Computed values

PET-MAD-S 1.6 (machine-learned potential) predicts that SrNaN [Cmcm] has a volume of the conventional unit cell of 211.2 Å³, a number of atoms in the cell of 12 and a volume per atom of 17.60 Å³.
r²SCAN predicts that CoRuF6 [R-3] has a unit cell volume (hexagonal axes, Z = 3) of 297.4 Å³ and a volume per atom of 12.39 Å³.
r²SCAN predicts that ZrMnPt2 [I4/mmm] has a unit cell volume of 131.6 Å³ and a number of formula units Z of 2.
r2SCAN+rVV10 gives Co2PdSn4Se12 [C2/m] a conventional cell volume (Z = 2) of 930.6 Å³.
r²SCAN predicts that NiTi7O16 [P-1] has a conventional cell volume (48 atoms) of 480.0 Å³.
HSE06 gives Ni10SnSb [C2/m] a volume of the unit cell of 282.8 Å³ and a number of atoms in the cell of 24.
r²SCAN predicts that Cu2NiSn [Fm-3m] has a cell volume V (16 atoms) of 216.6 Å³.
GGA-PBEsol predicts that Ba2Ir2BGe2 [C2/m] has a unit cell volume (Z = 2) of 316.5 Å³.
Tersoff (force field) gives ordered Si0.5Ge0.5 [P3m1] a cell volume V (8 atoms) of 170.2 Å³.
MS0 predicts that hexagonal diamond Si [P63/mmc] has a volume of the conventional unit cell (4 atoms) of 80.62 Å³.
vdW-DF2 predicts that TaNb2N3 [Amm2] has a cell volume (12 atoms) of 139.4 Å³.
MS2 predicts that rock salt uranium nitride has a volume of the unit cell of 111.6 Å³ and a number of formula units Z of 4.
r2SCAN+rVV10 gives In2SnTe4 [P-42m] a unit-cell volume of 276.0 Å³ and a number of atoms in the cell of 7.
r2SCAN+rVV10 gives In31CrTe16S32 [Cm] a unit-cell volume (160 atoms) of 4902 Å³.
r2SCAN+U gives MgNi2O4 [P2/m] a unit-cell volume (Z = 1) of 69.79 Å³.
r2SCAN+rVV10 predicts that CdC2O2N2H6I2 [P-1] has a conventional cell volume of 225.2 Å³ and a number of atoms in the cell of 15.